First-principles data

Task: estimate the MS2 result for hexagonal Pt₂B (P6₃/mmc, hexagonal).
Answer: net moment 0.00 μB/formula unit

Q: What does r²SCAN+rVV10 give for orthorhombic GaCuNa₂P₂ (Ibam, orthorhombic)?
A: The net moment is 0.00 μB/formula unit.

Q: What does HSE06+D3 give for BiAsSe3 (Pnma)?
A: The net moment is 0.00 μB/formula unit.

Q: What does PBEsol give for Fe2PtNi9 (Cmmm) (remark: another spin order may be lower)?
A: The net moment is 11.31 μB/formula unit.

Task: estimate the r²SCAN+U result for cubic Mn₆Bi₄O₁₉ (I23, cubic).
Answer: net moment 16.00 μB/formula unit

Task: estimate the r2SCAN result for MoReN (P63mc).
Answer: net moment 0.00 μB/formula unit

Q: What does r2SCAN give for tetragonal Fe₃TcSi₈ (P4/mmm, tetragonal) (remark: the magnetic order is undecided)?
A: The net moment is 0.00 μB/formula unit.

Task: estimate the r2SCAN result for BaBe2N2 (I4/mcm).
Answer: net moment 0.00 μB/formula unit

Q: What does r2SCAN give for monoclinic Ba₅SrO₁₀C₂ (P2/c, monoclinic)?
A: The net moment is 0.00 μB/formula unit.

Task: estimate the PBEsol result for monoclinic Pt₂Co₄RuPd (P2/m, monoclinic) (remark: another spin order may be lower).
Answer: net moment 8.19 μB/formula unit

Q: What does r2SCAN give for trigonal Ga₂Ba₃Ge₄ (P31m, trigonal)?
A: The net moment is 0.00 μB/formula unit.

Task: estimate the PBE result for monoclinic Cu₃Au₂Co (P2/m, monoclinic) (remark: another spin order may be lower).
Answer: net moment 1.59 μB/formula unit